Calculated properties

Cd2ZnS2Se in P3m1 by Stillinger-Weber (force field) → conventional cell volume 144.0 Å³, number of formula units Z 1, volume per atom 24.00 Å³
BaSr4Au2O8 in I4/mmm by r²SCAN → unit-cell volume (30 atoms) 468.6 Å³
β-trilithium phosphate by HSE → unit-cell volume 154.1 Å³, number of atoms in the cell 16, volume per atom 9.630 Å³
Y7Sn3C2 in I4/mmm by r²SCAN → volume of the conventional unit cell (Z = 2) 599.5 Å³, volume per atom 24.98 Å³